Computed values

crystal; symmetry; functional; result
Ir1 Ta6 W5; Immm; r²SCAN; unit-cell volume (Z = 2) 399.6 Å³
Al1 Fe1 Os1 Ti1; F4̄3m; MACE-MPA-0 (machine-learned potential); "cell volume V (16 atoms) 217.3 Å³; volume per atom 13.58 Å³"
Br12 Hg1 In1 Y3; C2; r²SCAN+rVV10; "unit-cell volume 2366 Å³; number of atoms in the cell 68; volume per atom 34.80 Å³"
4H-SiC; -; r²SCAN+rVV10; "unit cell volume 82.40 Å³; number of atoms in the cell 8"
Ca1 Cd2 F6; P4₂/mnm; r²SCAN; volume of the unit cell (18 atoms) 278.3 Å³
H8 La1 Ni1; P6₃/mmc; r²SCAN; "unit cell volume 144.6 Å³; number of atoms in the cell 20"
B2 Mo1 Ni1 Ta1; Imm2; r²SCAN; "unit cell volume 105.9 Å³; number of atoms in the cell 10"
Ni5 Ta1 Zn2; P4/mmm; r²SCAN; "unit-cell volume 94.56 Å³; number of atoms in the cell 8"
Cu1 Sn1; P2/m; PBEsol+D3(BJ); "volume of the conventional unit cell (Z = 3) 106.4 Å³; volume per atom 17.74 Å³"
Ag1 As1 Mg1 O4; Cmcm; r²SCAN+D3(BJ); conventional cell volume (28 atoms) 332.5 Å³
Br3 Mo1; Pmmn; rev-vdW-DF2; "unit cell volume (16 atoms) 453.4 Å³; volume per atom 28.34 Å³"
As1 Cu1 Si1 Zr1; P4/nmm; GGA-PBEsol; "unit cell volume 126.0 Å³; number of formula units Z 2"